Computed values

DFT-r2SCAN run on PbPdNa2 in C2/m finished: bare conduction-electron plasma energy Ep = 2.98 eV, lowest unscreened intraband plasma energy over electric-field directions = 2.42 eV, lowest plasmon energy = 9.95 eV, localized surface plasmon resonance quality factor −ε1/ε2 at 633 nm = 0.23, percentage of solar radiation absorbed by an opaque slab = 48 %, luminous transmittance of a 10 nm thick film = 41 %
r2SCAN, for the best-conducting or the mean polarisation run on Mg3Au2Zn in Cmmm finished: lowest plasmon resonance energy (max-conductivity or avg. polarization) = 8.93 eV
DFT-r2SCAN run on Rh2CuSb in I4/mmm finished: interband contribution to ε2 at 0.5 eV = 12, interband contribution to ε2 at 0.75 eV = 12, interband contribution to ε2 at 1 eV = 17, interband contribution to ε2 at 1.25 eV = 19, interband contribution to ε2 at 1.5 eV = 18, interband contribution to ε2 at 2 eV = 17
r2SCAN with HSE06 band edges run on K3Cd2SbO6 in C2/m, Dy on Cd's site (remark: 4f levels left out) finished: ε(+1/0) − Ev = 3.28 eV, Ec − ε(+1/0) = 0.05 eV
DFT-r2SCAN run on CrVNb2As4 in P2/m, (101) facet finished: γ_surf = 1.3 J/m^2
PET-OMat-S (machine-learned potential) run on HgCu2O4 in I4_1/amd (remark: without LO-TO splitting) finished: highest phonon wavenumber at q = 0 (without LO–TO splitting) = 616 cm-1
r2SCAN+rVV10 run on Y4CBi2 in I4/mmm finished: electric field gradient Vzz at C = 0.60 ×10²¹ V/m², C quadrupolar asymmetry parameter ηQ = 0.00, electric field gradient Vzz at Bi = -16.4 ×10²¹ V/m², Bi quadrupolar asymmetry parameter ηQ = 0.00, Bi quadrupolar coupling constant CQ (absolute value) = 167 MHz, highest ν_NQR(Bi) = 27.9 MHz
r2SCAN+rVV10 run on CsFeScTe3 in P21/m finished: Te 5s orbital occupancy per atom = 1.8, centroid of the occupied Te 5s PDOS (E_VBM = 0) = -11.10 eV, Te 5p orbital occupancy per atom = 4.8, centroid of the occupied Te 5p PDOS (E_VBM = 0) = -2.52 eV
DFT-HSE06 run on YCrSeO6 in P-31c, (0001) surface, ending in half a plane of CrSe over 3 O, from the bulk band edges finished: surface electron affinity = 2.3 eV
DFT-r2SCAN run on InPt3Ca2Ge4 in P-4m2 finished: hyperbolic bandwidth = 0.00 eV, mean ε2 over 800–2500 nm (interband only, no Drude term) = 27
DFT-r2SCAN run on wurtzite-derived MnGeN2 finished: bulk-to-shear modulus ratio = 2.20, speed of longitudinal sound waves = 7.01 km s⁻¹, shear wave velocity = 3.73 km s⁻¹, average elastic wave velocity vm = 4.17 km s⁻¹, Debye temperature = 544 K, minimum lattice thermal conductivity = 1.5 W m-1 K-1
DFT-HSE06 run on In(SeO3)(OH) in P-1, interstitial O (remark: further charges may be stable) finished: ε(0/-2) − Ev = 3.64 eV, Ec − ε(0/-2) = 1.52 eV